Au4 Ca3 Sr2 in P21/c
functional: r²SCAN
DOS at EF with SOC: 0.53 per eV per atom

Bi2 In2 Sb1 Sr2 in C2/m
functional: r2SCAN+rVV10
DOS at EF with SOC: 0.31 per eV per atom

ZrPd9Te2 in P4/mmm
functional: r²SCAN
DOS at EF with SOC: 0.59 per eV per atom

Hf2 N3 Sr1 in Immm
functional: r²SCAN
DOS at EF with SOC: 0.28 per eV per atom